Computed values

crystal  symmetry  method  result
cesium dibromoiodide  P6_3/mmc  LDA  cell volume V 436.7 Å³; number of atoms in the cell 8
AuGa5  I4/mcm  PBEsol  cell volume 431.3 Å³; number of atoms in the cell 24
Co8Se3S13  R3  r2SCAN  volume of the unit cell (hexagonal axes, 72 atoms) 1053 Å³; volume per atom 14.62 Å³
InAlGa2TeSe3  Cm  HSE06+D3(BJ)  unit cell volume (16 atoms) 418.7 Å³